[r²SCAN+rVV10 with HSE06 band edges] tetragonal Ti5Te4(100)/ferroelectric orthorhombic HfO2(110) Schottky contact (remark: this method failed a lab check: a barrier's change between two metals on one substrate): electron barrier = 1.20 eV, hole barrier = 4.84 eV
[r²SCAN with HSE06 band edges] TaRh3–Si(110) interface (remark: this method failed its lab check): electron barrier = 0.59 eV, hole barrier = 0.53 eV
[r²SCAN with hybrid band edges] GaAs covered by a-Ti0.8Ga0.2O1.9 (remark: a learned potential made the glass; this method failed its lab check): electron barrier = 0.696 eV, hole barrier = 2.906 eV
[r²SCAN with HSE06 band edges] LaSi2–InAlP2(001) interface (remark: this method failed a lab check: a barrier's change between two contacts on one III–V crystal; this method failed a lab check: a barrier's change between two nitrides or other such compounds on Si or Ge): electron barrier = 1.04 eV, hole barrier = 1.19 eV
[r²SCAN+rVV10 with HSE06 band edges] P63/mmc Ti2AlC(0001) on F-43m CdS(110), fit 3 (remark: this method failed a lab check: a barrier's change between two metals on one substrate): electron barrier = -0.135 eV, hole barrier = 2.25 eV
[r²SCAN+rVV10 with HSE06 band edges] TaN(10-11) (P-6m2)/tetragonal Th2N2Te(101) Schottky contact (remark: this method failed a lab check: a barrier's change between two metals on one substrate): electron barrier = 0.38 eV, hole barrier = 1.66 eV
[r²SCAN+rVV10 with HSE06 band edges] film of Au(111) on sinoite-structured Si2N2O(010): electron barrier = 4.59 eV
[r²SCAN with HSE06 band edges] Zn–AlGaAs2(001) interface (remark: this method failed a lab check: a barrier's change between two contacts on one III–V crystal; this method failed a lab check: a barrier's change between two nitrides or other such compounds on Si or Ge): electron barrier = 1.13 eV, hole barrier = 0.61 eV
[r²SCAN+rVV10 with HSE06 band edges] bcc Li(110)/monoclinic NiPS3(001) Schottky contact (remark: this method failed a lab check: a barrier's change between two metals on one substrate): electron barrier = 0.983 eV, hole barrier = 2.01 eV
[r²SCAN+rVV10 with HSE06 band edges] orthorhombic Pd3Te2(010)/tetragonal HgCdTe2(100) [zincblende (110)] Schottky contact (remark: this method failed a lab check: a barrier's change between two metals on one substrate): electron barrier = -0.0793 eV, hole barrier = 0.512 eV
[r²SCAN+rVV10 with HSE06 band edges] Cmcm YGe(001) on P4mm BaTiO3(110), fit 4 (remark: this method failed a lab check: a barrier's change between two metals on one substrate): electron barrier = 0.0166 eV, hole barrier = 3.27 eV
[r²SCAN with HSE06 band edges] Gd–AlAs(001) interface (remark: this method failed a lab check: a barrier's change between two contacts on one III–V crystal; this method failed a lab check: a barrier's change between two nitrides or other such compounds on Si or Ge; 4f levels left out): electron barrier = 0.42 eV, hole barrier = 1.57 eV
[r²SCAN+rVV10 with HSE06 band edges] fcc Ag(111)/cubic Rb2O(111) Schottky contact (remark: this method failed a lab check: a barrier's change between two metals on one substrate): electron barrier = 2.03 eV, hole barrier = 0.721 eV
[r²SCAN+rVV10 with HSE06 band edges] fcc Pt(110)/rhombohedral CuAlO2(01-12) Schottky contact (remark: this method failed a lab check: a barrier's change between two metals on one substrate): electron barrier = 1.91 eV, hole barrier = 1.59 eV
[r²SCAN+rVV10 with HSE06 band edges] film of Pb(111) on Hf-terminated orthorhombic perovskite-structured SrHfO3(010): electron barrier = 2.47 eV
[r²SCAN+rVV10 with HSE06 band edges] Bi(0001) on KBr(001) (rock salt structure): electron barrier = 2.76 eV